Computed values

Within r²SCAN+rVV10, LiOH·H$_2$O (space group #12) (T = 300 K) is found to have a lattice thermal conductivity in 100 nm grains of 5.3 W/(m K) and an isochoric heat capacity of 2.78 MJ/(m³ K).